r2SCAN with HSE06 band edges gives O-site N (N(O)) in zircon-type ScVO4 (I4_1/amd, No. 141) (in the growth that favours it most) (remark: further charges may be stable) a formation energy E_f of the defect with charge +1 for a Fermi level at the top of the valence band of 1.72 eV, a formation energy E_f of the defect with charge 0 for a Fermi level at the top of the valence band of 3.65 eV and a formation energy E_f of the defect with charge -1 for a Fermi level at the top of the valence band of 5.62 eV.
r²SCAN gives RuO2 (C2/m) a C11 of 284 GPa, a C12 of 156 GPa, a C13 of 154 GPa, a C22 of 449 GPa, a C23 of 129 GPa and a C33 of 175 GPa.
r²SCAN gives trigonal NiRh2In3 (P-3m1, No. 164) a C_abs/V of a small sphere in water (400–700 nm) of 22 μm²/μm³ and a C_abs/V of a small sphere in water (700–1350 nm) of 8.6 μm²/μm³.
r2SCAN+U predicts that CaBiPuO6 (P-31c) has a mean Bader atomic volume of calcium of 12.9 Å3, a mean Bader atomic volume of bismuth of 18.4 Å3, a mean Bader atomic volume of plutonium of 13.1 Å3 and a mean Bader atomic volume of oxygen of 15.4 Å3.